Computed values

r2SCAN run on ordered Ga0.75Al0.25P0.5Sb0.5 (space group Pm) finished: volume of the unit cell = 194.2 Å³, number of atoms in the cell = 8
r2SCAN run on MgMn4S3Se2 (space group R3m) (remark: not the ground state) finished: volume of the unit cell (hexagonal axes) = 714.5 Å³, number of formula units Z = 3, volume per atom = 23.82 Å³
r2SCAN run on RbOF (space group I4mm) finished: volume of the unit cell = 115.1 Å³, number of formula units Z = 2
r²SCAN+D3(BJ) run on ZnGa2GeO6 (space group P-6m2) finished: volume of the unit cell = 106.8 Å³, number of atoms in the cell = 10, volume per atom = 10.68 Å³
HSE06 run on iron vanadate (space group F-43m) finished: volume of the unit cell = 545.5 Å³, number of atoms in the cell = 24
LDA run on NbRuIr2 (space group P4/mmm) finished: volume of the unit cell (4 atoms) = 56.99 Å³
HSE06 run on VNb3C2N2 (space group P3m1) finished: volume of the unit cell = 83.56 Å³, number of formula units Z = 1
HSE06 run on In3AlAs4 (space group P-43m) finished: volume of the unit cell = 215.4 Å³, number of atoms in the cell = 8
r²SCAN+rVV10 run on Na2BaSe2 (space group Pnma) finished: volume of the unit cell = 572.4 Å³, number of formula units Z = 4, volume per atom = 28.62 Å³
r²SCAN+rVV10 run on Zr7N8 (space group P-1) finished: volume of the unit cell (15 atoms) = 188.7 Å³
AM05 run on CuAu-ordered Ga2PAs finished: volume of the unit cell = 85.79 Å³, number of formula units Z = 1, volume per atom = 21.45 Å³
GFN1-xTB (tight binding) run on W3MoS8 (space group P-6m2) (remark: doubtful: it relaxed to a cell whose proportions differ from the given one's by over 8%) finished: volume of the unit cell = 205.7 Å³, number of formula units Z = 1
PBEsol run on Hf3MoCo2Ge3 (space group Amm2) finished: volume of the unit cell = 276.6 Å³, number of atoms in the cell = 18
EAM (force field) run on WFe2Pt (space group I-4m2) finished: volume of the unit cell (8 atoms) = 106.5 Å³
r2SCAN run on ordered Sn0.25Si0.75 (space group R-3m) finished: volume of the unit cell (hexagonal axes, 24 atoms) = 564.8 Å³
r2SCAN run on Ba7SrPb4Ti4O24 (space group Pmm2) finished: volume of the unit cell = 580.0 Å³, number of formula units Z = 1, volume per atom = 14.50 Å³
PW91 run on GaAl2AsSb2 (space group I-4m2) finished: volume of the unit cell = 331.5 Å³, number of atoms in the cell = 12
PBEsol+D3 run on Sr2CaSbBr3 (space group P4/mmm) finished: volume of the unit cell = 239.3 Å³, number of formula units Z = 1, volume per atom = 34.19 Å³
HSE06 run on Sr3CaN4H2 (space group P1) finished: volume of the unit cell = 170.7 Å³, number of formula units Z = 1
r²SCANh run on NaMn3Cl8 (space group C2/m) finished: volume of the unit cell (Z = 2) = 584.2 Å³
MACE-MPA-0 (machine-learned potential) run on Mg3Sb2P4 (space group P-43m) finished: volume of the unit cell (9 atoms) = 229.8 Å³, volume per atom = 25.53 Å³
PBEsol run on MgCuO2 (space group Pmn2_1) finished: volume of the unit cell (8 atoms) = 92.13 Å³
r²SCAN+rVV10 run on XeO2F2 (space group Cmcm) finished: volume of the unit cell = 312.4 Å³, number of formula units Z = 4
r²SCAN+rVV10 run on Bi2CrSbS6 (space group P2_1/c) finished: volume of the unit cell = 917.2 Å³, number of atoms in the cell = 40, volume per atom = 22.93 Å³
r²SCAN+rVV10 run on MgZnI4 (space group Pnma) finished: volume of the unit cell = 861.6 Å³, number of formula units Z = 4
B3LYP run on CsCl-type ScPt finished: volume of the unit cell = 36.72 Å³, number of atoms in the cell = 2
r2SCAN run on ordered CaGa1.75Al0.25O4 (space group Pm) finished: volume of the unit cell = 284.2 Å³, number of atoms in the cell = 28
r²SCAN+rVV10 run on CdAlAsSe (space group R3m) finished: volume of the unit cell (hexagonal axes) = 301.3 Å³, number of formula units Z = 3, volume per atom = 25.11 Å³
PBE run on double perovskite Sr2AlSbO6 finished: volume of the unit cell = 484.8 Å³, number of atoms in the cell = 40, volume per atom = 12.12 Å³
MACE-MPA-0+D3(BJ) (machine-learned potential) run on Li2LuCl5 (space group I4/m) finished: volume of the unit cell (Z = 2) = 373.9 Å³
EAM (force field) run on Mo2CoPt5 (space group Amm2) finished: volume of the unit cell = 239.0 Å³, number of atoms in the cell = 16
r2SCAN run on K2TeF6 (space group P31c) finished: volume of the unit cell = 294.5 Å³, number of atoms in the cell = 18, volume per atom = 16.36 Å³